tetragonal TaMo2Ga [P4/mmm]; PBEsol; stiffness matrix element C13: 159.4 GPa; stiffness matrix element C33: 401.0 GPa; stiffness matrix element C44: 90.59 GPa; Drude ħω_p (rms average over x, y and z): 4.518 eV; Drude ħω_p (ab-plane component): 3.411 eV; Drude ħω_p (c-axis component): 6.162 eV
tetragonal ordered Cd0.8Zn0.2S [I-4m2]; PBEsol; stiffness matrix element C13: 57.60 GPa; stiffness matrix element C33: 82.05 GPa; stiffness matrix element C44: 28.53 GPa; median of the energy distribution of optical transitions: 5.628 eV; ν_VRH: 0.362; polycrystalline longitudinal elastic wave velocity vl: 4.380 km s⁻¹
trigonal CuScSe2 [P3m1]; PBEsol; stiffness matrix element C13: 53.95 GPa; stiffness matrix element C33: 127.6 GPa; stiffness matrix element C44: 24.82 GPa; ν_VRH: 0.330; polycrystalline longitudinal elastic wave velocity vl: 4.716 km s⁻¹; transverse wave speed cT in a polycrystalline solid: 2.374 km s⁻¹
Sr4BaO5 [I4/mmm]; PBEsol; stiffness matrix element C13: 48.38 GPa; stiffness matrix element C33: 166.3 GPa; stiffness matrix element C44: 47.55 GPa; ν_VRH: 0.254; polycrystalline longitudinal elastic wave velocity vl: 5.440 km s⁻¹; transverse wave speed cT in a polycrystalline solid: 3.126 km s⁻¹